Within r2SCAN+rVV10 with HSE06 band edges, the Hf-terminated orthorhombic perovskite-structured SrHfO3(101)–Rh(001) interface is found to have an electron barrier of 3.06 eV.

Within r2SCAN+rVV10 with HSE06 band edges, a film of TaP(101) (I4_1md) on InGaO3(10-10) (P6_3/mmc) (remark: this method failed a lab check: a barrier's change between two metals on one substrate) is found to have an electron barrier of 0.36 eV and a hole barrier of 2.94 eV.

a film of Ta(110) (Im-3m) on CdZnTe2(100) (P-4m2) [zincblende (110)] was studied in r2SCAN+rVV10 with HSE06 band edges (remark: this method failed a lab check: a barrier's change between two metals on one substrate), where its electron barrier equals 0.05 eV and its hole barrier equals 1.48 eV.

Within r2SCAN+rVV10 with HSE06 band edges, GeSe monolayer supported on VSe2 (remark: this method failed a lab check: a barrier's change between two contacts, against spectra) is found to have an electron barrier of 1.681 eV and a hole barrier of 0.189 eV.

Fm-3m Al(100) on P4/nmm CaHCl(001) was studied in r2SCAN+rVV10 with HSE06 band edges (remark: this method failed a lab check: a barrier's change between two metals on one substrate), where its electron barrier equals 1.99 eV and its hole barrier equals 2.93 eV.

Within r2SCAN+rVV10 with HSE06 band edges, a film of Nb3Sn(110) (Pm-3n) on Au2O3(010) (Fdd2) (remark: this method failed a lab check: a barrier's change between two metals on one substrate) is found to have an electron barrier of 1.41 eV and a hole barrier of 1.09 eV.

Within r2SCAN with hybrid band edges, amorphous Ti0.7Ca0.3O1.7 on Si3Ge (remark: a learned potential made the glass; this method failed its lab check) is found to have an electron barrier of 1.00 eV and a hole barrier of 3.19 eV.

a film of ZrTe2(0001) (P-3m1) on CdAs2(100) (I4_122) was studied in r2SCAN+rVV10 with HSE06 band edges (remark: this method failed a lab check: a barrier's change between two metals on one substrate), where its electron barrier equals 0.805 eV and its hole barrier equals 0.104 eV.

Within r2SCAN+rVV10 with HSE06 band edges, Pd(001) on Y2O3(110) (bixbyite structure) is found to have an electron barrier of 2.84 eV.

Within r2SCAN+rVV10 with HSE06 band edges, the ZrO2-terminated cubic perovskite-structured BaZrO3(001)–Bi(0001) interface is found to have an electron barrier of 2.65 eV.

Within r2SCAN+rVV10 with HSE06 band edges, monolayer h-BN on V(100) is found to have an electron barrier of 1.988 eV and a hole barrier of 3.632 eV.

P4/mmm TiAl(110) on R-3m Ba2NF(0001), fit 2 was studied in r2SCAN+rVV10 with HSE06 band edges (remark: this method failed a lab check: a barrier's change between two metals on one substrate), where its electron barrier equals 1.10 eV and its hole barrier equals 0.736 eV.